DFT results

Formula  Space group  Functional  Result
SrCuF6  P-1  r2SCAN  elastic tensor component C45 -3.2 GPa; elastic tensor component C46 -5.8 GPa; elastic tensor component C56 12.8 GPa
ZrMoN2  Pnma, no. 62  r2SCAN  elastic tensor component C44 177 GPa; elastic tensor component C55 138 GPa; elastic tensor component C66 173 GPa
TbRuSi  Pnma, no. 62  r2SCAN  elastic tensor component C44 69.5 GPa; elastic tensor component C55 46.7 GPa; elastic tensor component C66 85.5 GPa
V6AlP  Pm-3, no. 200  r2SCAN  elastic tensor component C11 332 GPa; elastic tensor component C12 123 GPa; elastic tensor component C44 76.6 GPa
Sc2PdGe3  Cm, no. 8  r2SCAN  elastic tensor component C11 149 GPa; elastic tensor component C12 79.8 GPa; elastic tensor component C13 60.4 GPa; elastic tensor component C22 146 GPa; elastic tensor component C23 85.2 GPa; elastic tensor component C33 160 GPa
Co2VO3(PO4)  Cm, no. 8  r2SCAN+U and HSE06  elastic tensor component C11 194 GPa; elastic tensor component C12 85.8 GPa; elastic tensor component C13 103 GPa; elastic tensor component C22 179 GPa; elastic tensor component C23 116 GPa; elastic tensor component C33 203 GPa
Zr3Co2CuAl3  P-62m, no. 189  r2SCAN  elastic tensor component C11 242 GPa; elastic tensor component C12 64.0 GPa; elastic tensor component C13 104 GPa; elastic tensor component C33 203 GPa; elastic tensor component C44 113 GPa
CaBi2SnO8  Cmmm, no. 65  r2SCAN  elastic tensor component C11 358 GPa; elastic tensor component C12 1.3 GPa; elastic tensor component C13 118 GPa; elastic tensor component C22 257 GPa; elastic tensor component C23 88.7 GPa; elastic tensor component C33 305 GPa